Computed values

With HSE, we obtain for AgCuNi₂F₈ in Cmmm, #65 a theoretical band gap Eg of 0.60 eV.
With mBEEF, we obtain for AuSbTe₂ in Amm2, #38 a theoretical band gap Eg of 0.00 eV.